Calculations on rhombohedral Ca$_{3}$BaTe$_{4}$ (R$\bar{3}$m, no. 166) with r²SCAN+rVV10 yield a unit cell volume (hexagonal axes) of 829.4 Å³ and a number of formula units Z of 3.

Calculations on orthorhombic TiZrN$_{2}$ (Pmmn, no. 59) with LDA yield a unit cell volume of 83.84 Å³ and a number of formula units Z of 2.

Calculations on tetragonal Sn$_{2}$Ga$_{2}$SrBa (P4mm, no. 99) with r²SCAN yield a unit cell volume (6 atoms) of 185.7 Å³.

Calculations on Sb4S3Se3 (P2/m) with LDA yield a volume of the conventional unit cell of 250.1 Å³ and a number of formula units Z of 1.